DFT results

r2SCAN+rVV10 run on MgAl2O4(110) grown on Mo(110) (remark: this method missed its lab check) finished: static dielectric constant ε⊥ of the film perpendicular to its plane = 7.92